crystal & space group & case & method & result \\
\hline
C6H14O6 & P21 & - & r²SCAN+rVV10 & electron density of states mass 3.3 m_e; effective density of conduction states at 300 K 1.5e+20 per cm³; distance to the next conduction band 0.00 eV; hole mass 4.5 m_e; hole density of states mass 5.7 m_e; effective density of valence states at 300 K 3.4e+20 per cm³ \\
CsBaVS4 & Pnma & - & HSE06 & calculated band gap 2.41 eV \\
TlPb2LaBr8 & P2/m & - & r²SCAN+rVV10 & nearest neighbours (La–Br) 2.93 Å; nearest neighbours (Pb–Br) 2.94 Å; nearest neighbours (Tl–Br) 3.22 Å \\
Na2InLaIBr5 & P1 & - & PET-MAD-S 1.6 (machine-learned potential) & formation energy -1.81 eV/atom \\
ordered Ga0.2Al0.8P & I-4 & - & r²SCAN & hole mass (harmonic mean over directions) 0.338 m_e \\
(101)-oriented Ba4Zr3TiO12 surface & P4/mmm & O (out of BaO) termination above TiO (out of TiO2), O (out of BaO), ZrO (out of ZrO2) and BaO, from the bulk band edges & HSE06 & surface electron affinity 3.63 eV \\
MgZn2S3 & Imm2 & Zn_Mg center, at the defect's most favorable μ limit & r²SCAN with HSE06 band edges & formation energy with Fermi level at valence band top (charge 0) -0.06 eV \\
Pd2Au5Ag2 & - & thin (001)-oriented layer, about 8 Å thick, orientation given in the ordered crystal's axes, with mercury in place of the outermost gold & HSE06 & work function 4.33 eV \\
AuCu6Sn5 & P-6m2 & - & HSE06 & density of states within about 0.4 eV of the Fermi level 0.303 states/eV per atom \\
La8ZnIn2 & C2/m & - & r²SCAN & unscreened plasma energy of free electrons 2.16 eV; least unscreened plasma energy over polarisations 1.95 eV; lowest plasmon 11.32 eV; plasmonic quality −ε1/ε2 at 633 nm 0.35; sunlight absorbed by an opaque piece 35 %; daylight through a 10 nm film 20 % \\
Rb2CdPu3O12 & P-1 & - & r²SCAN+U & net spin moment (with spin-orbit coupling) 1.88 μB per formula unit \\
Ca5La & P4/mmm & - & r²SCAN & daylight through a 10 nm film 55 %; width of hyperbolic range 0.00 eV; mean interband ε2 from 800 to 2500 nm 31 \\